GW (G₀W₀@r²SCAN) predicts that Na<sub>2</sub>SiP<sub>2</sub> (space group #72) (start: r²SCAN) has a computed energy band gap of 2.04 eV.
r²SCAN+rVV10 predicts that a cubic BN (100)/cubic RuS<sub>2</sub> (100) stack has a work of interfacial separation of 1.23 J m⁻².
DFT-r2SCAN gives the (211) face of ScHf<sub>3</sub>N (space group #31) a surface energy σ of 1.88 J m⁻².
DFT (LDA) predicts that Cu<sub>4</sub>Si (space group #87) (-1% uniaxial deformation along [110]) has a D(E) averaged from about 0.2 eV below to about 0.2 eV above E<sub>F</sub> of 0.257 states/eV per atom.